First-principles data

Crystal	Symmetry	Theory	Result
AgAsLa₂	Cmcm	r²SCAN+rVV10	plasma frequency 2.38 eV; rms Fermi velocity ⟨v_F²⟩^(1/2) 3.63 ×10⁵ m/s; product of electrical resistivity ρ and carrier mean free path λ 33.9 ×10⁻¹⁶ Ω m²; smallest principal plasma frequency 1.44 eV; ω_p,max 3.09 eV; ρ × λ (best axis) 20.4 ×10⁻¹⁶ Ω m²
CeGeHPd	P4/nmm	DFT-r2SCAN	magnetic moment per atom 0.00 μ_B/atom